First-principles data

| crystal | theory | VBM of Ca3GeO relative to Si [eV] | CBM of Ca3GeO relative to Si [eV] |
|---|---|---|---|
| Ca3GeO(121) (Imma)/Si(110) (Fd-3m) stack, coincidence cell 2 | r2SCAN+rVV10 with HSE06 band edges | 0.781 | 0.275 |